Simulation summary

hexagonal Y₃PtIn₃Sn₂ [No. 189], neutral vacancy on the platinum sublattice, platinum-rich environment | r2SCAN | unrelaxed formation energy E_f: 2.19 eV | change in total magnetic moment: 0.0 μB